Calculated properties

intermetallic Hf2CuAl3 (R-3m) / DFT-r2SCAN / Hf 5d partial density of states at the Fermi level per eV per Hf atom: 1.20 / Cu 3d partial density of states at the Fermi level per eV per Cu atom: 0.13 / Al 3p partial density of states at the Fermi level per eV per Al atom: 0.19
SrZn2Ge2 (C2/m) / DFT-r2SCAN / Sr 4d partial density of states at the Fermi level per eV per Sr atom: 0.096 / Zn 3d partial density of states at the Fermi level per eV per Zn atom: 0.004 / Ge 4s partial density of states at the Fermi level per eV per Ge atom: 0.030 / Ge 4p partial density of states at the Fermi level per eV per Ge atom: 0.091